formula & symmetry & method & bulk elastic modulus [GPa] \\
\hline
CuHg$_3$Se$_4$ (copper mercury selenide) & I$\bar{4}$2m, no. 121 & GGA-PBEsol & 58 \\
V-Zn compound VZn$_2$ & I4/mmm, no. 139 & r²SCAN & 111 \\
WRe$_3$C$_2$ (tungsten rhenium carbide) & P$\bar{3}$m1, no. 164 & r²SCAN & 407 \\
Y-Hf-Ru-Ir compound Y$_2$Hf$_2$RuIr$_3$ & I4mm, no. 107 & GGA-PBEsol & 169 \\